Calculated properties

omeiite (OsAs2) [Pnnm], at T = 300 K by DFT-r2SCAN -> third-order force as a percentage of the second-order force for classical thermal displacements 11, 4ph percentage of the scattering rate of heat-carrying modes 4, percentage contribution of tunneling to thermal conductivity 0.00
BiC3N3H6S6 [P-1] by r²SCAN+rVV10 -> atomic volume 15.1 Å^3/atom
cubic ScZrRuCo [F-43m] by PBEsol+DMFT -> maximum dynamically screened moment of a d shell in the paramagnetic state 0.312 Bohr magnetons, largest instantaneous d-shell magnetic moment 1.458 Bohr magnetons, quasi-particle mass in units of the bare band mass 1.472
rhombohedral tungsten diboride [R-3m] by DFT-r2SCAN -> Fermi-level DOS projected onto W 5d orbitals (per eV per W atom) 0.73, Fermi-level DOS projected onto B 2p orbitals (per eV per B atom) 0.080